When SnCaAs2 in I-42d, no. 122 is calculated with DSH, the computed smallest direct gap is 1.554 eV.
We ran r²SCAN on YMg2Al9 in R-3m and found that its bulk modulus is 76 GPa.
When Ir3Mg13 in R-3c, no. 167 is calculated with r²SCAN, the shear modulus is 28.7 GPa, the Young's modulus is 75.2 GPa, the Poisson ratio is 0.31, the density is 4.77 g/cm³, the hydrostatic bulk modulus is 65.4 GPa and the universal anisotropy index is 0.03.
We ran r2SCAN+rVV10 on amorphous GeS (atomic ratio Ge:S = 28:72) (remark: a learned potential made the glass) and found that its density is 2.521 g/cm³, its Young's modulus is 11.386 GPa, its mean coordination is 2.560, its mean bond length is 2.213 Å and its formation energy is -0.233 eV/atom.
We ran r²SCAN on Ga2TaSbO8 in Cmmm (at 600 K) and found that its median free path (heat carriers) is 10 nm, its median speed (heat carriers) is 3.3 km/s and its median lifetime (heat carriers) is 3.0 ps.
We ran r2SCAN+rVV10 on SnIn2CdAs4 in I-42m, no. 121 (600 K) and found that its median free path (heat carriers) is 130 nm, its median speed (heat carriers) is 2.1 km/s and its median lifetime (heat carriers) is 59 ps.
We ran r2SCAN + SOC on zirconium tungstate in P-3m1, no. 164 and found that its valence spin splitting is 0.00 meV, its valence spin splitting coefficient α is 0.00 eV Å, its conduction spin splitting is 0.00 meV and its conduction spin splitting coefficient α is 0.00 eV Å.
When Mg7Ca6 in R-3m, no. 166 is calculated with r²SCAN, the states at the Fermi level is 0.77 per eV per atom.
When the Ta 4f7/2 level in α-strontium metatantalate is calculated with HSE06, the binding energy from the valence band top is 22.49 eV.
We ran r2SCAN+U on Fe3Na2F8 in C2/m, no. 12 and found that its energy above hull is 33 meV/atom and its density is 3.44 g/cm³.
We ran r2SCAN+rVV10 on K2CdSb(SH)S3 in P-1 and found that its elastic constant (C45) is -0.2 GPa, its elastic constant (C46) is -0.2 GPa and its elastic constant (C56) is 0.1 GPa.
When the Zn4VZr(103) surface in P4/mmm, no. 123 is calculated with r²SCAN, the work function is 4.4 eV.
We ran r2SCAN+rVV10 shifted to the HSE06 gap on HgTlBr2F in P21/m, no. 11 and found that its onset of direct absorption at 1 per μm is 3.29 eV, its computed onset above band gap is 0.27 eV, its onset of direct absorption at 10 per μm is 3.45 eV, its direct absorption at 589 nm is 0.00 per μm and its efficiency of an ideal solar cell 0.5 μm thick by direct absorption is 2.2 %.
We ran PBEsol on AgGa2PSe2 in I-4m2 (+1% biaxial strain in the (001) plane) and found that its energy relative to the unstrained cell is 1.033 meV/atom and its mean in-plane stress, positive in tension is 0.776 GPa.
We ran PBEsol+SOC on Co3Ca2As4 in P4mm, no. 99 and found that its density of states within about 0.2 eV of the Fermi level is 0.491 states/eV per atom, its largest spin moment on one atom is 0.498 μB and its largest orbital moment on one atom, in size is 0.023 μB.
We ran r²SCAN on the Mn2TaB4(015) surface in Immm, no. 71 and found that its work function is 4.5 eV.
When the (11-1) surface of AgAlSeS in Cc is calculated with r²SCAN, the surface energy is 0.5 J/m2.
When TaLaMg2O6 in R-3, no. 148 (at p = 10 GPa) is calculated with PBEsol, the median energy of the optical transitions is 8.236 eV.
When MoHf2Ba3O9 in C2/m, no. 12 is calculated with r2SCAN+U and HSE06, the highest polar longitudinal frequency is 798 cm-1.
We ran r²SCAN on the Sc2SeS2(103) surface in Immm, no. 71 (terminated by S over Sc2Se) and found that its tensile surface stress averaged over directions is 1.4 N/m.
When Co3Cu4YO12 in Im-3, no. 204 is calculated with r2SCAN+U, the field gradient Vzz (Cu) is -0.63 ×10²¹ V/m², the field gradient's asymmetry (Cu) is 0.00, the quadrupole coupling size (Cu) is 3.34 MHz and the highest NQR line (Cu) is 1.67 MHz.
When Pt2Y2Si in C2/c, no. 15 is calculated with r²SCAN, the permittivity at 633 nm (ε1) is 0.92 and the permittivity at 633 nm (ε2) is 13.
We ran PBEsol on RhBi2 in C2/m (remark: without LO-TO splitting) and found that its top optical phonon is 196 cm-1.
When Mn2RhIr in I4/mmm is calculated with r²SCAN, the absorption of a small sphere in water (400 to 700 nm) is 6.8 μm²/μm³ and the absorption of a small sphere in water (700 to 1350 nm) is 3.3 μm²/μm³.
When Ba2Ag5GaAl4 in Amm2 is calculated with r²SCAN, the unscreened plasma energy of free electrons is 2.81 eV, the least unscreened plasma energy over polarisations is 2.70 eV, the lowest plasmon is 10.42 eV, the plasmonic quality −ε1/ε2 at 633 nm is 0.10, the sunlight absorbed by an opaque piece is 42 % and the daylight through a 10 nm film is 22 %.
When CeCsBr4 in Cmcm, no. 63 is calculated with HSE06, the sizes of the largest moments within atomic spheres (Ce) is 0.99 μB.
When Sn4ZnRb3 in Pmmn, no. 59 is calculated with r²SCAN, the resistivity times mean free path along worst axis is 397 ×10⁻¹⁶ Ω m².
We ran PBEsol + SOC on Pt5TlSi in P4/mmm and found that its electron phonon coupling lambda is 0.37, its three lowest branches share of lambda is 31 %, its superconducting temperature is 0.11 K, its superconducting temperature anisotropic is 0.16 K, its superconducting temperature by McMillan's formula is 0.12 K and its superconducting temperature by Allen and Dynes formula is 0.12 K.
When Mo2AlB2 in P4/mbm is calculated with r²SCAN, the nearest neighbours (B–B) is 1.85 Å, the nearest neighbours (Mo–B) is 2.33 Å and the nearest neighbours (Al–B) is 2.36 Å.
We ran r2SCAN+rVV10 on PdBi3 in Pnma and found that its computed band gap is 0.0 eV.
We ran r2SCAN and r2SCAN+rVV10 on hafnium trisulfide in Cmcm, no. 63 and found that its highest polar longitudinal frequency is 526 cm-1.
We ran r2SCAN+D3(BJ) on Sb substituting for Si (6-fold site) in Sn2GeSi3N8 in C2/m (1 in 6) and found that its substitution energy is 4.5 eV.